Computed values

r2SCAN+rVV10 gives Ir8Fe3 (C2/m, #12) a volume of the conventional unit cell (Z = 2) of 298.8 Å³. PET-OMat-S (machine-learned potential) predicts that IrCo (P-3m1) has a volume of the conventional unit cell of 51.96 Å³ and a number of atoms in the cell of 4. r2SCAN gives AlNi15Hf4 (P4/mmm, #123) a volume of the conventional unit cell (Z = 1) of 245.0 Å³. PBEsol predicts that CrFeCoCu (F-43m) (remark: doubtful) has a volume of the conventional unit cell (Z = 4) of 183.2 Å³. r2SCAN+rVV10 predicts that PtI4 (Pbca, #61) has a volume of the conventional unit cell of 1395 Å³ and a number of atoms in the cell of 40. PBEsol gives Au2TlPO4 (I-42m, #121) a volume of the conventional unit cell of 233.8 Å³ and a number of atoms in the cell of 16. PBEsol gives SnSi11 (P3m1, #156) a volume of the conventional unit cell of 252.5 Å³ and a number of formula units Z of 1. PET-MAD-S 1.6+D3(BJ) (machine-learned potential) gives MoCaBa2O6 (Fm-3m, #225) a volume of the conventional unit cell (40 atoms) of 583.0 Å³. MACE-MPA-0 (machine-learned potential) gives Th2N2BrCl (P21/m, #11) a volume of the conventional unit cell of 248.1 Å³, a number of formula units Z of 2 and a volume per atom of 20.68 Å³. PBEsol gives WRh4 (I4/mmm) a volume of the conventional unit cell (10 atoms) of 139.5 Å³. r2SCAN predicts that Ca3CdO8 (R-3, #148) has a volume of the conventional unit cell (hexagonal axes) of 469.1 Å³, a number of atoms in the cell of 36 and a volume per atom of 13.03 Å³. r2SCAN predicts that Au5HfSc4 (P4/mmm, #123) has a volume of the conventional unit cell (Z = 1) of 193.8 Å³. PBEsol predicts that rutile TaO2 (P42/mnm) has a volume of the conventional unit cell of 70.19 Å³ and a number of atoms in the cell of 6. HSE06 gives ordered Ti0.5Zr0.5WSi (I4mm, #107) a volume of the conventional unit cell of 196.5 Å³ and a number of atoms in the cell of 12. r2SCAN gives Eu2SiS4 (P21/m, #11) a volume of the conventional unit cell (Z = 2) of 331.4 Å³ and a volume per atom of 23.67 Å³. LDA predicts that Fe2CoMn3 (P2/m) (remark: not the ground state; doubtful) has a volume of the conventional unit cell (6 atoms) of 58.80 Å³. r2SCAN gives InFeLi2O4 (Pmm2, #25) a volume of the conventional unit cell of 93.20 Å³ and a number of formula units Z of 1. r2SCAN predicts that Zn3CaF8 (Pm-3m, #221) has a volume of the conventional unit cell (12 atoms) of 132.8 Å³. PBEsol predicts that AlInN2 (Pmn21, #31) has a volume of the conventional unit cell of 101.9 Å³, a number of formula units Z of 2 and a volume per atom of 12.73 Å³. r2SCAN predicts that Cs2NiPt3Ge4 (C222) has a volume of the conventional unit cell of 504.0 Å³ and a number of atoms in the cell of 20. r2SCAN predicts that Ga4Pr9 (I4/m, #87) has a volume of the conventional unit cell (Z = 2) of 776.4 Å³. r2SCAN gives AgPt4Y2Ge3 (P-4m2, #115) a volume of the conventional unit cell of 186.1 Å³, a number of formula units Z of 1 and a volume per atom of 18.61 Å³. MACE-MPA-0 (machine-learned potential) gives GeCr2VSe4S2 (P1, #1) a volume of the conventional unit cell of 199.8 Å³ and a number of atoms in the cell of 10. r2SCAN gives In2AuAg3Ba3 (Cm, #8) a volume of the conventional unit cell of 545.0 Å³ and a number of formula units Z of 2. SevenNet-0+D3(BJ) (machine-learned potential) gives BaAl2O4 (P6322) a volume of the conventional unit cell of 211.1 Å³ and a number of formula units Z of 2. vdW-DF-C09 gives Nb2CaO6 (C2/m, #12) a volume of the conventional unit cell of 245.1 Å³ and a number of atoms in the cell of 18. vdW-DF-cx predicts that ScSe (P-6m2, #187) has a volume of the conventional unit cell (Z = 1) of 40.25 Å³ and a volume per atom of 20.12 Å³. vdW-DF-cx predicts that SiSe (Cmc21, #36) has a volume of the conventional unit cell (64 atoms) of 1516 Å³ and a volume per atom of 23.68 Å³. PBEsol predicts that OsO2 (Pbcn, #60) has a volume of the conventional unit cell (12 atoms) of 123.1 Å³ and a volume per atom of 10.26 Å³. MACE-MPA-0 (machine-learned potential) gives In3Ga2ScN6 (C2/m, #12) a volume of the conventional unit cell (Z = 2) of 279.7 Å³. r2SCAN+rVV10 predicts that SmPmK2S4 (P2/m, #10) has a volume of the conventional unit cell (8 atoms) of 214.5 Å³. r2SCAN predicts that Ti3Co2Ga3 (P-62m) has a volume of the conventional unit cell (Z = 1) of 113.7 Å³ and a volume per atom of 14.21 Å³.